DFT results

When La2Pd4Sb2AsP in P-4m2 (1/1 superlattice) is calculated with HSE, the average volume per atom is 21 Å³/atom.